DFT results

intermetallic TaCr [P63/mmc, hexagonal]; r2SCAN; resistivity times mean free path along worst axis 21.5 ×10⁻¹⁶ Ω m²
intermetallic MoRu3 [Pmm2, orthorhombic]; r2SCAN; elastic constant (C11) 524 GPa; elastic constant (C12) 193 GPa; elastic constant (C13) 214 GPa; elastic constant (C22) 612 GPa; elastic constant (C23) 186 GPa; elastic constant (C33) 540 GPa
intermetallic La2RuAg [Fm-3m, cubic]; r2SCAN; permittivity at 633 nm (ε1) -0.74; permittivity at 633 nm (ε2) 22
CH3CeO7S [P43, tetragonal]; r2SCAN+U; site moments (Ce) 0.95 μB
intermetallic Pd2Cu3Zn [C2/m, monoclinic]; r2SCAN; resistivity times mean free path along worst axis 15.0 ×10⁻¹⁶ Ω m²
YScO3(110) [Pnma]/PbO(100) [Pbcm] interface; r2SCAN+rVV10 with HSE06 band edges; valence offset (film less substrate) -0.61 eV; conduction offset (film less substrate) 2.80 eV
intermetallic AgPt2Ga [I4/mmm, tetragonal]; HISS; density of states within about 0.2 eV of the Fermi level 0.200 states/eV per atom; mean Fermi velocity 12.84 10⁵ m/s
cesium silver titanium chloride (CsAgTiCl6) [P312, trigonal]; r2SCAN+rVV10; energy above hull 78 meV/atom; cohesive energy 3.58 eV/atom; density 2.88 g/cm³
WSi2N4/HfS2 van der Waals heterostructure; r2SCAN+rVV10 with HSE06 band edges; electron barrier from the lower sheet into the upper 1.95 eV
non-crystalline Si0.71B0.23P0.06O1.915; r2SCAN with HSE06's shift (remark: a learned potential made the glass); calculated Tauc gap 8.108 eV; refractive index at 633 nm 1.467
FePtNi4 [Cmmm]; PBEsol; density of states within about 0.2 eV of the Fermi level 1.025 states/eV per atom; spin polarisation near the Fermi level -68.12 %; largest spin moment on one atom 2.886 μB
LaMg2Sn2 [P4/mmm], 119Sn Mössbauer spectrum; r2SCAN; isomer shift against CaSnO3 or SnO2 (Sn) 1.95 mm/s; quadrupole splitting (Sn) -1.10 mm/s; field gradient Vzz (Sn) 13.2 ×10²¹ V/m²; field gradient's asymmetry (Sn) 0.00
molysite (FeCl3); r2SCAN+U+rVV10; shear modulus 12.0 GPa; Young's modulus 30.0 GPa; Poisson ratio 0.25; density 2.92 g/cm³; hydrostatic bulk modulus 18.1 GPa; universal anisotropy index 2.4 [experiment: density = 2.898 g/cm³ (298 K)]
Ti5Al2C3(0001) [R-3m]/HfSe3(001) [P21/m]; r2SCAN+rVV10 with HSE06 band edges (remark: this method failed a lab check: a barrier's change between two metals on one substrate); electron barrier -0.0332 eV; hole barrier 0.860 eV
Sr3In2O5F2 [I4/mmm]; r2SCAN; energy above hull 108 meV/atom; cohesive energy 4.93 eV/atom; density 5.47 g/cm³
samarium aluminum germanide (Sm2Al3Ge4) [Cmce, orthorhombic]; r2SCAN; unscreened plasma energy of free electrons 3.60 eV; least unscreened plasma energy over polarisations 2.01 eV; lowest plasmon 15.63 eV; sunlight absorbed by an opaque piece 37 %; daylight through a 10 nm film 12 %; width of hyperbolic range 0.00 eV